First-principles data

At the r2SCAN+U level, Li3VP2O8 (#12) shows a total spin moment of 0.00 μB/formula unit.

According to r2SCAN meta-GGA, AuLa2Rb3S4 (#166) has a total magnetic moment per formula unit of 0.00 μB.

At the r2SCAN meta-GGA level, Al3Sr8 (#2) shows a total magnetic moment of 0.00 μB per formula unit.

At the r2SCAN+U level, Fe2Ti2O7 (Cm) shows a net moment of 0.00 μB/formula unit.

At the r2SCAN+rVV10 level, CdCeFrSe3 (#63) shows a total magnetic moment of 0.00 μB per formula unit.

According to r2SCAN meta-GGA, ScCuGe (P63mc) has a net magnetic moment of 0.00 μB/formula unit.

According to DFT (PBEsol), Sc2Tc (I4/mmm) has a total magnetic moment per formula unit of 0.00 Bohr magnetons.

According to r2SCAN meta-GGA, BiPbPd (#198) has a total magnetic moment per formula unit of 0.00 μB.

According to r2SCAN meta-GGA, rock-salt HfC has a total spin moment per formula unit of 0.00 μB.

At the DFT-LDA level, VTi3O8 (#8) (remark: another spin order may be lower) shows a total magnetic moment of 1.00 μB/formula unit.

According to TPSS, CuCo3Ti4 (#47) has a magnetic moment per formula unit of 1.88 μB.

At the r2SCAN+U level, Hg2CrPaO6 (R-3) shows a net magnetic moment of 0.00 μB/formula unit.

According to r2SCAN meta-GGA, Hf3Eu3Sb4 (#12) (remark: the magnetic order is undecided) has a magnetic moment per formula unit of 6.92 μB.

At the AM05 level, NiRhSrBaO6 (#216) (remark: doubtful: the run may have ended in a false, metastable or unconverged electronic or spin state) shows a total spin moment of 0.00 μB/formula unit.

At the DFT (PBEsol) level, Y2MgSn (Fm-3m) shows a total magnetic moment per formula unit of 0.00 Bohr magnetons.

At the HSE06 hybrid DFT level, SbAs3O6 (#4) shows a magnetic moment per formula unit of 0.00 μB.

According to rSCAN, CuCoY2 (#123) (remark: not the ground state) has a total magnetic moment of 0.73 μB/formula unit.

At the r2SCAN+rVV10 level, Bi4Ag4O4S5 (#139) shows a magnetic moment of 0.00 μB per formula unit.

At the r2SCAN meta-GGA level, Ga4Ni9Mn3 (#123) shows a magnetic moment per formula unit of 15.28 μB.

At the r2SCAN+rVV10 level, CaGe2S2 (#164) shows a magnetic moment per formula unit of 0.00 μB.

At the AM05+U+SOC level, BaNd3N (#221) (remark: another spin order may be lower) shows a net moment of 9.59 μB/formula unit.

At the BLYP level, MnRb2Br4 (#69) shows a magnetic moment per formula unit of 0.00 μB.

At the r2SCAN meta-GGA level, Zn2As2O7 (#15) shows a magnetic moment of 0.00 μB/formula unit.

According to HSE06+D3, SnMgS2 (#11) has a magnetic moment per formula unit of 0.00 μB.